DFT results

Within HSE, Ir3Zn (P4/mmm) is found to have a softest optical mode frequency at q = 0 (negative if unstable) of 109.6 cm^-1.
AgPbSeF (P4/nmm) (-1% biaxial strain in the (001) plane) was studied in N12, where its softest optical mode frequency at q = 0 (negative if unstable) equals 40.91 cm^-1, its mean high-frequency relative permittivity equals 9.972 and its polarization-averaged long-wavelength refractive index equals 3.158.
tetragonal Al6Co4NbTa (I4/mmm) (biaxial ε_∥ = -0.5%, (100) plane) was studied in GGA-PBEsol, where its softest optical mode frequency at q = 0 (negative if unstable) equals 121.1 cm^-1.
trigonal Al2InN3 (P3m1) (at 1.5 gigapascals) was studied in GGA-PBEsol, where its softest optical mode frequency at q = 0 (negative if unstable) equals 105.0 cm^-1, its κ_l,avg (300 K) equals 82.23 W/(m K), its in-plane (⊥ c) lattice thermal conductivity at 300 K equals 101.9 W/(m K), its lattice thermal conductivity κ_L along c at 300 K equals 42.96 W/(m K) and its average lattice thermal conductivity of the isotopically pure crystal at 300 K equals 82.73 W/(m K).
HfZrSe3Te (P3m1) (-0.75% uniaxial strain along [1-100]) was studied in rVV10, where its softest optical mode frequency at q = 0 (negative if unstable) equals 22.12 cm^-1.
cubic MgBa3O (Pm-3m) was studied in SevenNet-l3i5 (machine-learned potential), where its softest optical mode frequency at q = 0 (negative if unstable) equals -37.03 cm^-1.
chalcopyrite SnZnN2 (at 5 gigapascals) was studied in SevenNet-l3i5+D3(BJ) (machine-learned potential), where its softest optical mode frequency at q = 0 (negative if unstable) equals 133.5 cm^-1.
Within GGA-PBEsol, cubic PbGaFe (F-43m) (remark: not the ground state) is found to have a softest optical mode frequency at q = 0 (negative if unstable) of 131.3 cm^-1.
monoclinic Al2In3As5 (C2/m) was studied in PET-OMat-S (machine-learned potential), where its softest optical mode frequency at q = 0 (negative if unstable) equals 38.46 cm^-1.
Within vdW-DF-C09, cubic AlCu4Sc (F-43m) is found to have a softest optical mode frequency at q = 0 (negative if unstable) of 92.96 cm^-1.
orthorhombic Ta4Ti (Fmmm) was studied in MACE-MPA-0 (machine-learned potential), where its softest optical mode frequency at q = 0 (negative if unstable) equals -42.37 cm^-1.
Within r²SCAN, monoclinic Y2C3N6 (C2/m) (biaxial ε_∥ = -4.5%, (001) plane) is found to have a softest optical mode frequency at q = 0 (negative if unstable) of 120.4 cm^-1.